Computed values

r²SCAN run on CaRhZn11 (space group C2/m) finished: ratio of absorption cross-section to particle volume for a small sphere suspended in water at wavelengths of 400 to 700 nm = 15 μm²/μm³, ratio of absorption cross-section to particle volume for a small sphere suspended in water at wavelengths of 700 to 1350 nm = 3.0 μm²/μm³
r²SCAN run on orthorhombic Sr6Zn5Al (space group Cmmm) finished: ratio of absorption cross-section to particle volume for a small sphere suspended in water at wavelengths of 400 to 700 nm = 35 μm²/μm³, ratio of absorption cross-section to particle volume for a small sphere suspended in water at wavelengths of 700 to 1350 nm = 7.5 μm²/μm³
r²SCAN run on antiperovskite Lu3AlC (space group Pm-3m) finished: ratio of absorption cross-section to particle volume for a small sphere suspended in water at wavelengths of 400 to 700 nm = 8.7 μm²/μm³, ratio of absorption cross-section to particle volume for a small sphere suspended in water at wavelengths of 700 to 1350 nm = 4.9 μm²/μm³
r²SCAN run on hexagonal LaNi6Si4 (space group P-6m2) finished: ratio of absorption cross-section to particle volume for a small sphere suspended in water at wavelengths of 400 to 700 nm = 16 μm²/μm³, ratio of absorption cross-section to particle volume for a small sphere suspended in water at wavelengths of 700 to 1350 nm = 7.0 μm²/μm³
r²SCAN run on La3Ni2In3 (space group P-62m) finished: ratio of absorption cross-section to particle volume for a small sphere suspended in water at wavelengths of 400 to 700 nm = 17 μm²/μm³, ratio of absorption cross-section to particle volume for a small sphere suspended in water at wavelengths of 700 to 1350 nm = 4.8 μm²/μm³
r²SCAN run on tetragonal Ba2CaMg (space group P4mm) finished: ratio of absorption cross-section to particle volume for a small sphere suspended in water at wavelengths of 400 to 700 nm = 45 μm²/μm³, ratio of absorption cross-section to particle volume for a small sphere suspended in water at wavelengths of 700 to 1350 nm = 7.7 μm²/μm³
r²SCAN run on orthorhombic In3Sn (space group Immm) finished: ratio of absorption cross-section to particle volume for a small sphere suspended in water at wavelengths of 400 to 700 nm = 4.0 μm²/μm³, ratio of absorption cross-section to particle volume for a small sphere suspended in water at wavelengths of 700 to 1350 nm = 0.94 μm²/μm³
r²SCAN run on tetragonal Mg5AgSn4 (space group P4/mmm) finished: ratio of absorption cross-section to particle volume for a small sphere suspended in water at wavelengths of 400 to 700 nm = 11 μm²/μm³, ratio of absorption cross-section to particle volume for a small sphere suspended in water at wavelengths of 700 to 1350 nm = 1.4 μm²/μm³
r²SCAN run on monoclinic Sc2Ru3Si4 (space group C2/c) finished: ratio of absorption cross-section to particle volume for a small sphere suspended in water at wavelengths of 400 to 700 nm = 9.7 μm²/μm³, ratio of absorption cross-section to particle volume for a small sphere suspended in water at wavelengths of 700 to 1350 nm = 3.1 μm²/μm³
r2SCAN+rVV10 run on orthorhombic Ta2NiSe5 finished: ratio of absorption cross-section to particle volume for a small sphere suspended in water at wavelengths of 400 to 700 nm = 13 μm²/μm³, ratio of absorption cross-section to particle volume for a small sphere suspended in water at wavelengths of 700 to 1350 nm = 4.3 μm²/μm³
r²SCAN run on hexagonal Ti6Si2P (space group P-62m) finished: ratio of absorption cross-section to particle volume for a small sphere suspended in water at wavelengths of 400 to 700 nm = 15 μm²/μm³, ratio of absorption cross-section to particle volume for a small sphere suspended in water at wavelengths of 700 to 1350 nm = 3.8 μm²/μm³
r²SCAN run on cubic TiPdCuAl (space group F-43m) finished: ratio of absorption cross-section to particle volume for a small sphere suspended in water at wavelengths of 400 to 700 nm = 15 μm²/μm³, ratio of absorption cross-section to particle volume for a small sphere suspended in water at wavelengths of 700 to 1350 nm = 5.6 μm²/μm³